LuAgSn (P63mc); DFT (r2SCAN); cell volume 136.7 Å³; number of formula units Z 2
alpha-BiB3O6 (C2); r²SCANh; cell volume (20 atoms) 226.2 Å³